Formula & Symmetry & System & Functional & Remark & Result \\
\hline
VMg₃Cl₈ & R-3m & - & HSE06 & - & computed Eg^dir 4.50 eV \\
cubic LaMg₂(110) deposited on tetragonal silver indium sulfide (101) & - & - & r2SCAN+rVV10 & - & shortest nearest-neighbour distance across the interface 2.48 Å; interfacial dipole -1.69 eV \\
IrRb₂F₆ & P-3m1 & - & r2SCAN & - & antiferromagnetic transition temperature 2.0 K; mean-field transition temperature TMF 4.7 K; Weiss temperature -3.7 K; magnon bandwidth 2.6 meV; maximum spin-wave velocity 1.6 km s⁻¹; lowest magnon velocity 0.48 km s⁻¹ \\
copper monotelluride/cadmium telluride (001) contact & - & - & r2SCAN with HSE06 band edges & this method failed its lab check & electron barrier height 0.63 eV; hole barrier height 0.61 eV \\
In₂BaTe₄ & Cccm & - & r2SCAN+rVV10 & - & particle elongation (Gibbs–Wulff construction) 1.4; equilibrium morphology flatness 1.02; surface area fraction of the dominant form on the equilibrium crystal shape 47 %; ⟨γ⟩_Wulff 0.37 J m-2; E_form (5 nm NP) -0.843 eV/atom; equilibrium morphology sphericity 0.90 \\
Mg₂CuF₆ & Cmce & - & r2SCAN & - & mean atomic volume 11 Å^3/atom \\
Pt₆MgY & P4/mmm & - & r2SCAN & - & bandgap calculated with spin–orbit coupling (SOC) 0.00 eV \\
Cs₇CNI₆ & R3 & - & r2SCAN & - & mean atomic volume 44 Å^3/atom \\
TaZrPbTlO₆ & Ama2 & - & HSE06 & - & net magnetization 0.0 Bohr magnetons per atom \\
AlP0.5625Sb0.4375/GaAs on GaAs(001) & - & - & HSE06 with spin–orbit coupling & - & computed band gap of AlP₀.₅₆₂₅Sb₀.₄₃₇₅ 1.234 eV; computed band gap of GaAs 1.304 eV \\
Cmcm SrSn(010) on F-43m YNiBi(110) & - & - & r2SCAN+rVV10 with HSE06 band edges & this method failed a lab check: a barrier's change between two metals on one substrate & electron barrier height 0.24 eV; hole barrier height -0.02 eV \\
MgSrSbBr & R-3m & - & r2SCAN+rVV10 & - & m*_DOS (electrons) 1.0 m₀; effective density of states at the conduction band edge at 300 K 2.7e+19 per cm³; energy of the next conduction band above the lowest one 0.59 eV; hole effective mass mh* 1.0 m₀; valence band DOS mass 2.3 m₀; effective density of states in the valence band at 300 K 8.8e+19 per cm³ \\
trigonal gallium arsenate (01-12) deposited on trigonal germanium dioxide (01-11), coincidence cell 2 & - & - & r2SCAN+rVV10 & - & shortest nearest-neighbour distance across the interface 1.76 Å \\
YHfNi2P2 & P63/mmc & - & r2SCAN & - & plasma energy ħω_p 3.88 eV; rms band velocity at the Fermi level 4.83 ×10⁵ m/s; ρ·λ 16.7 ×10⁻¹⁶ Ω m²; lowest plasma frequency ωp 3.25 eV; max. plasma freq. 4.17 eV; ρλ product along the best axis 15.2 ×10⁻¹⁶ Ω m² \\
SnAuHf₆ & Pm-3 & - & r2SCAN & - & single-crystal elastic constant C11 257 GPa; single-crystal elastic constant C12 59.3 GPa; single-crystal elastic constant C44 59.3 GPa \\
AuPd₂Y & P4/mmm & - & r2SCAN & - & mean Bader charge on yttrium atoms 1.78 e; mean Bader charge on palladium atoms -0.51 e; mean Bader charge on gold atoms -0.75 e \\
PdAg₂F₆ & P-31m & - & r2SCAN & - & formation energy from the elements -1.4 eV/atom \\
half-Heusler titanium cobalt antimonide & - & - & PBE+D3 & - & c33 286 GPa; c44 74.7 GPa; c66 74.7 GPa \\
cubic double perovskite IrYBa₂O₆ & - & - & r2SCAN & - & B0 152 GPa \\
Al₄NbTi₅ & P4/mmm & - & r2SCAN & - & Js 0.072 T; spin polarization of the density of states at the Fermi level 9 % \\
TbFe3(BO3)4 & P3121 & - & r2SCAN+U & - & formation energy from the elements -2.5 eV/atom \\
ZnNi2Cu3 & P6/mmm & on the lattice of MgNi2Cu3 & AM05 & - & net magnetization 0.0 Bohr magnetons per atom \\
NbTi₂Mg(110) slab & P4/mmm & 11.7 Å film & LDA & - & electronic DOS in a window of about ±0.2 eV centered on the Fermi energy 1.396 states/eV per atom \\
CuYBaTeSe₂ & Cmcm & - & HSE06 with spin–orbit coupling & - & 900 K thermoelectric power (TEP) without doping -43 μV K⁻¹ \\